DFT results

We ran r²SCAN+SOC on conduction-band electrons in tetragonal SrZnPF (P4/nmm) and found that its Seebeck coefficient at 900 K (doping 1e+18 per cm³) is -517 μV/K, its Seebeck coefficient at 900 K (doping 1e+19 per cm³) is -325 μV/K and its Seebeck coefficient at 900 K (doping 1e+20 per cm³) is -141 μV/K.
We ran HSE06+SOC on free holes in triclinic LiC5H3O2N4·2H2O (P1) (remark: The holes are so heavy that they may hop rather than move in bands, which the calculation assumes) and found that its Seebeck coefficient at 900 K (doping 1e+18 per cm³) is 787 μV/K, its Seebeck coefficient at 900 K (doping 1e+19 per cm³) is 588 μV/K, its Seebeck coefficient at 900 K (doping 1e+20 per cm³) is 389 μV/K and its Seebeck coefficient at 900 K (doping 1e+21 per cm³) is 185 μV/K.